First-principles data

lithium calcium neptunium sulfide (Li3Ca2NpS6) (C2/m) | r2SCAN | valence-band separation Ev1 − Ev2 within the VBM spin channel: 0.16 eV